* Cs$_{3}$Hg$_{2}$F$_{9}$ (space group P$\bar{3}$m1, No. 164): r2SCAN meta-GGA Pugh ratio (K/G) 2.28, longitudinal acoustic velocity 2.55 km/s, v$_{t}$ 1.34 km/s, average sound velocity 1.50 km/s, Debye temperature T$_{D}$ 164 K, lower limit of lattice thermal conductivity 0.39 W/m·K
* GdCoGa$_{2}$ (space group Cmmm, No. 65): MACE-MPA-0 (machine-learned potential) bulk modulus 84 GPa
* NaAgMgBr4 (space group Imma): HSE06 hybrid DFT calculated E$_{g}$ 3.9 eV
* Ba3Mn2O8 (space group R-3m): HSE06 hybrid DFT largest magnitude of the magnetisation integrated over one Mn-centred atomic sphere 1.55 μB
* Zr2RuPt5 (space group Pbam): r2SCAN meta-GGA L* 79, CIE 1976 a* coordinate 0.00, b* value -2, C* value in CIELAB color space 2
* RbAg$_{2}$F$_{5}$ (space group C2/c, No. 15): r2SCAN meta-GGA largest local spin moment inside an integration sphere 0.44 μB, average spin splitting within 1 eV below the valence band maximum 0.039 eV, average spin splitting in the lowest 1 eV of unoccupied states 0.089 eV, altermagnetic stabilisation energy, min E$_{other}$ − min E$_{AM}$ 2.2 meV per magnetic atom
* SrMgB$_{2}$O$_{5}$ (space group P2$_{1}$/c, No. 14), temperature: 600 K: r2SCAN meta-GGA phononic part of the thermal conductivity 1.5 W/m·K, isotope-pure lattice thermal conductivity (LTC) 1.6 W/m·K, polycrystalline lattice thermal conductivity (100 nm grain size) 1.4 W/m·K, phononic thermal diffusivity 0.50 mm²/s, C$_{V}$ 3.09 MJ/(m³ K), anharmonic linewidth/frequency (heat-capacity-weighted, %) 5.5
* La$_{3}$Pt (space group Pnma, No. 62): r2SCAN meta-GGA 5d-projected local density of states at the Fermi level per eV per lanthanum atom 0.85, 4f-projected local density of states at the Fermi level per eV per lanthanum atom 0.088, 5d-projected local density of states at the Fermi level per eV per platinum atom 0.10
* Ba2CaAu3Sn4 (space group P-4m2): r2SCAN meta-GGA optical dielectric constant (real part, 633 nm) -1.3, ε″(633 nm) 16
* CoPt$_{2}$O$_{6}$ (space group P$\bar{3}$1m, No. 162): r2SCAN+U total magnetic moment per atom 0.6 μB per atom
* SrCu2S2 (space group I4/mmm): r2SCAN meta-GGA Pugh ratio (K/G) 2.70, longitudinal acoustic velocity 4.71 km/s, v$_{t}$ 2.34 km/s, average sound velocity 2.63 km/s, Debye temperature T$_{D}$ 300 K, lower limit of lattice thermal conductivity 0.77 W/m·K
* ordered Hg$_{0.5}$Cd$_{0.5}$Te (space group Pna2$_{1}$, No. 33): a fit to the RPA's screening (on r2SCAN's bands) range-separation parameter 1.13 Å⁻¹